Crystal	Space group	Theory	Result
Rh$_{4}$SrMg	F$\bar{4}$3m	r2SCAN	volume of the conventional unit cell 419.3 Å³; number of atoms in the cell 24
SrCa3Zn2	P4mm	HSE06	volume of the conventional unit cell 197.6 Å³; number of formula units Z 1
AlCo$_{2}$Sc$_{2}$	Immm	r2SCAN	volume of the conventional unit cell 156.7 Å³; number of atoms in the cell 10
Be$_{2}$Pb$_{4}$S$_{3}$Se$_{3}$	C2/m	HSE06	volume of the conventional unit cell 674.8 Å³; number of formula units Z 2